DFT results

compound; symmetry; functional; magnetic moment [Bohr magnetons per atom]
calcium magnesium rhodium boride Ca3MgRh6B2; R-3m; DFT-r2SCAN; 0.00
BaAc2P2; P4/nmm; DFT-PBE; 0.00
Ba2Fe5O10; P1; r²SCAN+U; 0.24
osmium beryllium silicide Os3Be5Si; P-62m; DFT-r2SCAN; 0.00
TiOSe; Pmmn; DFT-PBE; 0.00
tetragonal indium(II) telluride; -; DFT-r2SCAN; 0.00
lithium uranium nitride LiUN2; I4_1/amd; DFT-PBE; 0.25
Tl3(SeO4)F; P-43m; DFT-HSE06; 0.00
chromium manganese boride Cr3MnB2; F222; DFT-r2SCAN; 0.00
LiCdGa intermetallic; P-6m2; DFT-r2SCAN; 0.00
TaNb2Os4Ir intermetallic; Pmmm; DFT-r2SCAN; 0.00
Sc2Ni4PbSn intermetallic; P4/mmm; DFT-r2SCAN; 0.00